When the Ru-Rh compound RuRh (P2/m) is calculated with AM05, the unit-cell volume is 80.37 Å³ and the number of atoms in the cell is 6. We ran DFT-r2SCAN on Na2Fe(SO4)2 (C2) and found that its unit-cell volume (Z = 2) is 321.4 Å³. When the Sc-Pt-Sn compound Sc4Pt3Sn (Pmm2) is calculated with PET-OMat-S (machine-learned potential), the unit-cell volume is 159.4 Å³, the number of formula units Z is 1 and the volume per atom is 19.93 Å³. We ran r2SCAN+rVV10 on the cobalt platinum telluride CoPtTe4 (P2/m) and found that its unit-cell volume is 142.5 Å³, its number of formula units Z is 1 and its volume per atom is 23.75 Å³. We ran r2SCAN+rVV10 on AgGaGeS4 (I-4) and found that its unit-cell volume (14 atoms) is 310.8 Å³ and its volume per atom is 22.20 Å³. When the V-Os compound V2Os3 (I4/mmm) is calculated with DFT-HSE06, the unit-cell volume (10 atoms) is 136.7 Å³. We ran DFT (LDA) on Al2TeS (Fmmm) and found that its unit-cell volume is 749.2 Å³ and its number of formula units Z is 8. We ran PET-MAD-S 1.6 (machine-learned potential) on Hf2VC2N (Imm2) and found that its unit-cell volume is 133.8 Å³, its number of formula units Z is 2 and its volume per atom is 11.15 Å³. When the rubidium tantalum selenide RbTaSe3 (P63mc) is calculated with r2SCAN+rVV10, the unit-cell volume (Z = 2) is 285.2 Å³ and the volume per atom is 28.52 Å³. We ran r2SCAN+SOC on TaW2N3 (P31m) and found that its unit-cell volume is 145.7 Å³, its number of atoms in the cell is 12 and its volume per atom is 12.14 Å³. We ran r2SCAN+rVV10 on the cesium sodium hafnium bromide CsNaHfBr6 (P-31c) and found that its unit-cell volume is 704.7 Å³ and its number of atoms in the cell is 18. When the calcium beryllium arsenide Ca2BeAs2 (Ibam) is calculated with DFT-r2SCAN, the unit-cell volume is 436.0 Å³ and the number of formula units Z is 4. When ZnHg4Se5 (I-4m2) is calculated with PET-OMAD-S+D3(BJ) (machine-learned potential), the unit-cell volume is 530.2 Å³ and the number of formula units Z is 2. We ran DFT-r2SCAN on the Au-Cd compound Au2Cd3 (R-3m) and found that its unit-cell volume (hexagonal axes) is 290.4 Å³ and its number of atoms in the cell is 15. We ran DFT-PBEsol on the Hf-V-Sn compound HfV5Sn2 (P-4m2) and found that its unit-cell volume is 126.2 Å³, its number of atoms in the cell is 8 and its volume per atom is 15.78 Å³. We ran DFT-PBEsol on the In-Bi compound InBi (P4/nmm) and found that its unit-cell volume is 116.8 Å³, its number of formula units Z is 2 and its volume per atom is 29.20 Å³. We ran DFT-r2SCAN on the yttrium nickel hafnium nitride YNiHfN3 (P4/nmm) and found that its unit-cell volume is 140.0 Å³, its number of formula units Z is 2 and its volume per atom is 11.67 Å³. We ran HISS on the Ta-W-Mn compound Ta5WMn4 (P4/mmm) and found that its unit-cell volume is 147.1 Å³ and its number of atoms in the cell is 10. When rock-salt SrTe is calculated with DFT-r2SCAN, the unit-cell volume is 302.4 Å³ and the number of formula units Z is 4. When GaGeP (P3m1) is calculated with Hartree-Fock+SOC, the unit-cell volume is 133.1 Å³ and the number of formula units Z is 2. When the magnesium cadmium tungsten oxide Mg2CdWO6 (P21) is calculated with DFT-r2SCAN, the unit-cell volume (20 atoms) is 216.4 Å³. When SrSn4Se2S3 (Imm2) is calculated with PET-OMAD-S (machine-learned potential), the unit-cell volume (Z = 2) is 509.3 Å³. We ran DFT-r2SCAN on Mg4HgSiB4 (P-6m2) and found that its unit-cell volume (Z = 1) is 133.9 Å³. When the barium yttrium manganese oxide Ba5Y8Mn4O21 (I4/m) is calculated with r2SCAN+U, the unit-cell volume is 1107 Å³ and the number of atoms in the cell is 76. We ran DFT-r2SCAN on LiYb2F7 (Cmm2) and found that its unit-cell volume (20 atoms) is 320.2 Å³ and its volume per atom is 16.01 Å³. We ran SevenNet-l3i5 (machine-learned potential) on Cs4PtO4 (I4/m) and found that its unit-cell volume (Z = 2) is 473.5 Å³. We ran DFT-PBEsol on Ba2CaB2O6 (R-3m) and found that its unit-cell volume (hexagonal axes, Z = 3) is 447.3 Å³ and its volume per atom is 13.55 Å³. When the W-Co compound WCo3 (R-3m) is calculated with EAM (force field), the unit-cell volume (hexagonal axes, 36 atoms) is 438.1 Å³ and the volume per atom is 12.17 Å³. We ran SCAN on AgAlSiSe4 (I-4) and found that its unit-cell volume (14 atoms) is 342.7 Å³. When Cd2Mg2S3Se (Pmm2) is calculated with DFT-PBEsol, the unit-cell volume is 195.3 Å³ and the number of atoms in the cell is 8. We ran DFT-r2SCAN on KMgAsO4 (R-3) and found that its unit-cell volume (hexagonal axes) is 626.6 Å³ and its number of formula units Z is 6. We ran DFT-r2SCAN on the barium lead oxide Ba2PbO3 (Cm) and found that its unit-cell volume is 246.6 Å³ and its number of atoms in the cell is 12.